Calculated properties

We ran MS0 on Al7 As1 Sb6 [I$\bar{4}$m2, #119] and found that its cell volume is 805.0 Å³ and its number of atoms in the cell is 28.
When ordered Sc$_{0.25}$In$_{0.25}$Al$_{0.5}$N [P4mm, #99] is calculated with MACE-MPA-0+D3(BJ) (machine-learned potential), the conventional cell volume (8 atoms) is 83.03 Å³.
We ran PET-OMAD-S+D3(BJ) (machine-learned potential) on ScAlWO$_6$ (scandium aluminum tungsten oxide) [P312, #149] and found that its unit-cell volume (9 atoms) is 94.93 Å³.
When the Au-Cd compound AuCd$_4$ [I4/mmm, #139] is calculated with r²SCAN, the conventional cell volume is 205.6 Å³, the number of atoms in the cell is 10 and the volume per atom is 20.56 Å³.
When the Y-Au compound YAu$_3$ [Pmmn, #59] is calculated with LAK, the conventional cell volume is 173.0 Å³ and the number of formula units Z is 2.
We ran r²SCAN on KZnP (potassium zinc phosphide) [P6$_3$/mmc, #194] and found that its unit cell volume is 143.8 Å³ and its number of formula units Z is 2.
We ran MACE-MPA-0 (machine-learned potential) on Mg3 O1 Si1 [Pm$\bar{3}$m, #221] and found that its unit cell volume is 77.21 Å³ and its number of formula units Z is 1.
When Rb$_2$Li$_{14}$Pb$_3$O$_{14}$ (rubidium lithium lead oxide) [Immm, #71] is calculated with r²SCAN, the unit cell volume (Z = 2) is 742.5 Å³ and the volume per atom is 11.25 Å³.
We ran r²SCAN on IrGe2 [I4/mcm] and found that its cell volume is 190.5 Å³ and its number of atoms in the cell is 12.
When KCrAs2S7 [C2] is calculated with GGA-PBEsol, the unit-cell volume (Z = 2) is 544.5 Å³ and the volume per atom is 24.75 Å³.
When LiAlTiO$_4$ (lithium aluminum titanium oxide) [P2$_1$2$_1$2$_1$, #19] is calculated with r2SCANh, the volume of the conventional unit cell is 535.9 Å³ and the number of atoms in the cell is 56.
When Hg2 Se2 Sn1 Te1 [I4/mmm, #139] is calculated with LDA, the conventional cell volume is 298.0 Å³, the number of formula units Z is 2 and the volume per atom is 24.83 Å³.
When TiNbSi$_4$ (titanium niobium silicide) [Amm2, #38] is calculated with MACE-MPA-0 (machine-learned potential), the cell volume V (Z = 2) is 175.3 Å³.
We ran r2SCAN+rVV10 on EuAl$_2$Br$_8$ (europium aluminum bromide) [P2/c, #13] and found that its volume of the unit cell is 717.4 Å³ and its number of atoms in the cell is 22.
When Ca2CdSb2 [Cmc21] is calculated with WC, the conventional cell volume (Z = 4) is 565.9 Å³ and the volume per atom is 28.30 Å³.
When Al2 As1 In2 P3 [Amm2, #38] is calculated with GGA-PBEsol, the unit cell volume is 373.7 Å³ and the number of formula units Z is 2.